Computed values

We ran r²SCAN+rVV10 on C$_{13}$H$_{16}$Br$_{2}$Zr (space group P$\bar{1}$) and found that its energy above the convex hull is 127 meV/atom, its E$_{coh}$ is 4.78 eV/atom and its mass per unit volume is 2.05 g cm⁻³. We ran DFT (r2SCAN) on La2AlRhO6 (space group Fm-3m) and found that its energy above the convex hull is 66 meV/atom, its E$_{coh}$ is 6.33 eV/atom and its mass per unit volume is 7.25 g cm⁻³. When Sr2PdGa (space group R3m) is calculated with r²SCAN+rVV10, the energy above the convex hull is 24 meV/atom, the E$_{coh}$ is 3.39 eV/atom and the mass per unit volume is 4.38 g cm⁻³. When Cd(NO$_{3}$)$_{2}$·4H$_{2}$O (space group Fdd2) is calculated with r²SCAN+rVV10, the energy above the convex hull is 0.0 meV/atom, the E$_{coh}$ is 3.66 eV/atom and the mass per unit volume is 2.69 g cm⁻³. When it is measured, the density is 2.45 g/cm³.